First-principles data

Task: estimate the r²SCAN with spin–orbit coupling result for mobile electrons in monoclinic FeAsP (P2₁/c) (remark: The undoped crystal's own electrons and holes change the coefficient by 10 μV/K or more up to 10¹⁹ per cm³ at 600 K and up to 10²⁰ at 900 K, and the second set's often at heavier doping and lower temperature too. Those values hang on the gap, and on giving electrons and holes the same relaxation time. r2SCAN usually makes a gap too narrow).
Answer: S at carrier concentration 1e+18 cm⁻³ and T = 600 K -277 μV/K, S at carrier concentration 1e+19 cm⁻³ and T = 600 K -464 μV/K, S at carrier concentration 1e+20 cm⁻³ and T = 600 K -309 μV/K and S at carrier concentration 1e+21 cm⁻³ and T = 600 K -134 μV/K